{"formula": "YbIrIn", "sg": "Pnma", "case": "(210) surface", "xc": "DFT-r2SCAN", "r2SCAN molecular adsorption energy of CH4 [eV]": -0.24}